Simulation summary

Li2MnTe2 [Ibam] by r2SCAN+rVV10 -> magnetic moment per formula unit 0.00 μB
Ni5BiO8 [R-3m] by r2SCAN (remark: another spin order may be lower) -> magnetic moment per formula unit 0.99 μB
phenacite-type Li2WO4 by r2SCAN -> magnetic moment per formula unit 0.00 μB
Na2CrV3O8 [P1] by r2SCAN -> magnetic moment per formula unit 0.00 μB
CsTlTa2O6 [P4mm] by PBEsol -> magnetic moment per formula unit 0.00 μB
Ti4CrC2N3 [R3m] by PBEsol (remark: another spin order may be lower) -> magnetic moment per formula unit 2.02 μB
PbHfS3 [Cmcm] by r2SCAN+rVV10 -> magnetic moment per formula unit 0.00 μB
LiCoInF6 [P42nm] by r2SCAN+U -> magnetic moment per formula unit 0.00 μB
FeTl3 [P42/mnm] by r2SCAN+rVV10 (remark: another spin order may be lower) -> magnetic moment per formula unit 2.60 μB
TaNbS2 [P-6m2] by r2SCAN -> magnetic moment per formula unit 0.00 μB
Ba3FeTa2O9 [P-3m1] by r2SCAN -> magnetic moment per formula unit 0.00 μB
CeY3N4 [Pm-3m] by r2SCAN (remark: the magnetic order is undecided) -> magnetic moment per formula unit 0.00 μB
Fe8Co4GaGe3 [P-43m] by PBEsol (remark: another spin order may be lower) -> magnetic moment per formula unit 19.43 μB
KCrF3 [I4/mcm] by r2SCAN+U -> magnetic moment per formula unit 0.00 μB
BaAg2MnTe4 [I222] by WC (remark: another spin order may be lower) -> magnetic moment per formula unit 3.40 μB
Ca2ScAsO6 [I4/m] by r2SCAN -> magnetic moment per formula unit 0.00 μB